DFT results

formula, space group, system, method, surface energy [J/m2]
Li4CuZnGe2, P-4m2, "(101) surface, another cut", r²SCAN+rVV10, 1.0